Simulation summary

According to r2SCAN+rVV10, NdBCTe (Cmce) has a unit-cell volume of 599.7 Å³ and a number of atoms in the cell of 32.
According to r²SCAN, LiGaCl4 (I-4) (remark: doubtful: two programs disagree under PBEsol) has a unit-cell volume of 318.1 Å³ and a number of atoms in the cell of 12.
According to LDA, NbTaN2 (P-6m2) has a unit-cell volume (4 atoms) of 41.18 Å³ and a volume per atom of 10.29 Å³.
According to r²SCAN, Sr3AgHBrF3 (Pmmn) has a unit-cell volume (Z = 2) of 362.0 Å³.
According to SevenNet-0 (machine-learned potential), Ca3InO (Pm-3m) has a unit-cell volume of 115.4 Å³ and a number of formula units Z of 1.
At the PBEsol level, FrBrCl (C2/m) shows a unit-cell volume of 501.3 Å³ and a number of formula units Z of 4.
At the MACE-MPA-0 (machine-learned potential) level, NiSnGe (F-43m) shows a unit-cell volume of 220.3 Å³, a number of atoms in the cell of 12 and a volume per atom of 18.36 Å³.
At the r2SCAN+rVV10 level, Ti2O3(SO4) (F222) shows a unit-cell volume of 516.8 Å³ and a number of formula units Z of 4.
At the HSE06+D3(BJ) level, 3R-MoS2 (R3m) shows a unit-cell volume (hexagonal axes, Z = 3) of 149.1 Å³.
At the r²SCAN level, Cu5PO4Te (P4/nmm) shows a unit-cell volume of 288.6 Å³, a number of atoms in the cell of 22 and a volume per atom of 13.12 Å³.
According to r²SCAN, In5AsSb4 (Cm) has a unit-cell volume of 676.0 Å³ and a number of formula units Z of 2.
At the optB88-vdW level, HfZnAl2 (P4/mmm) shows a unit-cell volume of 67.18 Å³, a number of formula units Z of 1 and a volume per atom of 16.80 Å³.
According to r²SCAN, Cu2HgS2 (C2) has a unit-cell volume (Z = 4) of 394.4 Å³ and a volume per atom of 19.72 Å³.
At the HSE06 level, Zr2Zn2Al3In (Fmmm) shows a unit-cell volume of 565.3 Å³ and a number of formula units Z of 4.
According to r2SCAN+SOC, Mo4Rh (R-3m) has a unit-cell volume (hexagonal axes) of 230.3 Å³ and a number of atoms in the cell of 15.
At the PBEsol level, Pb2Hg2SnSe5 (R3m) shows a unit-cell volume (hexagonal axes, Z = 6) of 1540 Å³.
At the WC level, ScAl2N3 (I-4m2) shows a unit-cell volume (Z = 2) of 140.9 Å³.
According to PET-OMat-S (machine-learned potential), CuPt-ordered Ga2PAs (R3m) has a unit-cell volume (hexagonal axes) of 267.6 Å³ and a number of formula units Z of 3.
At the r2SCAN+U level, Li2MgNiF6 (R3) shows a unit-cell volume (hexagonal axes) of 298.8 Å³ and a number of atoms in the cell of 30.
At the LDA level, TiWC2 (R-3m) shows a unit-cell volume (hexagonal axes) of 117.9 Å³ and a number of atoms in the cell of 12.
At the r2SCAN+D3(BJ) level, thiourea phase I (CH4N2S) shows a unit-cell volume (Z = 4) of 338.8 Å³.
According to PBEsol, calcite-type FeBO3 has a unit-cell volume (hexagonal axes) of 263.9 Å³ and a number of formula units Z of 6.
According to PET-OMat-S (machine-learned potential), SrZnGa3 (Fmm2) has a unit-cell volume (20 atoms) of 428.6 Å³.
At the PBE level, Pr2Ni2Cd (P4/mbm) shows a unit-cell volume of 220.6 Å³ and a number of formula units Z of 2.
At the rev-vdW-DF2 level, In3GaSe4 (P3m1) shows a unit-cell volume of 230.0 Å³, a number of atoms in the cell of 8 and a volume per atom of 28.75 Å³.
According to r²SCAN, Zn2GeSe4 (I-42m) has a unit-cell volume (14 atoms) of 343.4 Å³.
At the PBE0 level, Be3Sc2F12 (P213) shows a unit-cell volume (68 atoms) of 1052 Å³.
According to PBEsol+D3, MgZn2S3 (P3m1) has a unit-cell volume of 237.5 Å³ and a number of atoms in the cell of 12.
According to PET-MAD-S 1.6+D3(BJ) (machine-learned potential), Hf2Zr3O10 (R-3m) has a unit-cell volume (hexagonal axes) of 485.3 Å³, a number of atoms in the cell of 45 and a volume per atom of 10.78 Å³.
According to PET-OMAD-S (machine-learned potential), InGa4ScN6 (Cm) has a unit-cell volume of 298.8 Å³, a number of formula units Z of 2 and a volume per atom of 12.45 Å³.
At the PBE level, LiGaO2 (Cmmm) shows a unit-cell volume of 185.3 Å³, a number of atoms in the cell of 16 and a volume per atom of 11.58 Å³.
At the PBE level, NdBi2O4Br (P4/mmm) shows a unit-cell volume (Z = 1) of 149.8 Å³.